Computed values

Within r2SCAN+rVV10, Pb3BiTe2 in I4/mmm is found to have a net moment per formula unit of 0.00 μB.
Ta2W2Co in I4/mmm was studied in r2SCAN+rVV10 (remark: not the ground state), where its net moment per formula unit equals 1.76 μB.
PtFe3SiS2 in R-3m was studied in PBEsol (remark: another spin order may be lower), where its net moment per formula unit equals 5.74 μB.
Within HSE06, pentatitanium trisilicide in P63/mcm is found to have a net moment per formula unit of 0.00 μB.